DFT-PBEsol predicts that NbCrC2 (P4/mmm) has a unit-cell volume (Z = 1) of 39.77 Å³ and a volume per atom of 9.944 Å³.